With r²SCAN with HSE06 band edges, we obtain for Tb on the Sr site (Tb<sub>Sr</sub>) in ordered Ba<sub>0.25</sub>Sr<sub>0.75</sub>O (Cmmm, orthorhombic) (2b site (0.5, 0, 0), under growth conditions most favorable to the defect) an E<sub>form</sub> at the VBM (q = +1) of -3.67 eV and an E<sub>form</sub> at the VBM (q = 0) of 0.49 eV.
With r²SCAN+DMFT at 600 K with a fixed double counting, we obtain for Mn<sub>2</sub>CrNb<sub>3</sub>Si<sub>3</sub> (Amm2, orthorhombic) (double counting: fixed, bands: r2scan, kelvin: 600) a DMFT magnetic-ion character of the band-edge states (lesser of the two edge values, 0 if there is no gap or a broad band defines it) of 0.00 %.
Calculations on the O 1s level in tetragonal strontium stannate (reference: IrO2, in space group 136) with r²SCAN yield a core-level binding energy referenced to the VBM of 527.94 eV, a chemical shift of the core level of -2.06 eV, an initial-state core-level shift of -3.75 eV and a core-hole screening contribution to the binding energy shift of 1.68 eV.
Calculations on MgLa<sub>2</sub>O<sub>4</sub> (I4/mmm, tetragonal) with HSE yield an optical permittivity ε<sub>opt</sub> of 4.25, a refractive index of 2.06, a birefringence magnitude of 0.101, an electronic zero-frequency reflectivity R(0) of 0.120 and an electronic part of the polarisability (α<sub>el</sub>) of 11.8 Å³ per formula unit.
Calculations on electrons in the conduction band of TaAlMg<sub>2</sub>N<sub>4</sub> (Pmn2<sub>1</sub>, orthorhombic) with HSE06 + SOC yield a maximum PF/τ at 300 K of 5.8 ×10¹⁰ W/(m K² s), a maximum PF/τ at 600 K of 18 ×10¹⁰ W/(m K² s) and a maximum PF/τ at 900 K of 31 ×10¹⁰ W/(m K² s).
Calculations on Ni<sub>2</sub>RuV<sub>2</sub>Si<sub>4</sub> (P3m1, trigonal) with PBEsol+SOC yield a net magnetic moment μ of 0.10 Bohr magnetons per atom.
With r²SCAN, we obtain for Cu<sub>6</sub>PtNi (P4/mmm, tetragonal) an average volume per atom of 11.8 Å³ per atom.
With HSE, we obtain for NpPbKCl<sub>6</sub> (P-31c, trigonal) a computed E<sub>g</sub> of 3.78 eV.
With r²SCAN, we obtain for YAP (yttrium orthoaluminate) an electron effective mass along a of 1.1 m₀, an effective electron mass in the b direction of 2.7 m₀ and a m<sub>e</sub>* along c of 4.3 m₀.
Calculations on (NH4)(N3O4) (P21/c) with r²SCAN + SOC yield a valence-band spin-splitting energy of 0.00 meV, a VB spin-splitting coefficient α of 0.00 eV Å, a spin-splitting energy ΔE (CB) of 0.00 meV and a CB spin-splitting coefficient α of 0.00 eV Å.
Calculations on SnIr<sub>2</sub>LaP (P4/nmm, tetragonal) with r²SCAN yield a ΔH<sub>f</sub> of -0.91 eV/atom.
With r²SCAN+U+rVV10, we obtain for Fe<sub>2</sub>(C<sub>2</sub>O<sub>4</sub>)(HPO<sub>4</sub>)<sub>2</sub>·2H<sub>2</sub>O (P-1, triclinic) (absolute temperature 300 K) an isochoric volumetric heat capacity of 2.24 MJ/(m³ K).
With r²SCAN+rVV10, we obtain for amorphous silicon-tellurium-sulfur (20 at.% Si, 27 at.% Te and 53 at.% S) (remark: a learned potential made the glass) a total static dielectric constant of 9.43.
With r²SCAN, we obtain for a Zn<sub>3</sub>Pd(111) slab (Pm-3m, cubic) (6.6-Å-thick slab) a work function Φ of 4.74 eV.
With r²SCAN and r²SCAN+rVV10, we obtain for Bi<sub>2</sub>CsBr<sub>7</sub> (P-1, triclinic) an optical permittivity ε<sub>opt</sub> of 4.32, an ionic dielectric constant of 7.10, a refractive index of 2.08, a birefringence magnitude of 0.075, an electronic zero-frequency reflectivity R(0) of 0.123 and an electronic part of the polarisability (α<sub>el</sub>) of 44.9 Å³ per formula unit.
With r²SCAN+rVV10 with HSE06 band edges, we obtain for N on the Se site (N<sub>Se</sub>) in Ga<sub>2</sub>BaSe<sub>4</sub> (Cccm, orthorhombic) (8l site at (0.24, 0.91, 0), under the defect's most favorable growth conditions) an E<sub>form</sub> at the VBM (q = +1) of 3.00 eV, an E<sub>form</sub> at the VBM (q = 0) of 3.10 eV and an E<sub>form</sub> at the VBM (q = -1) of 3.99 eV.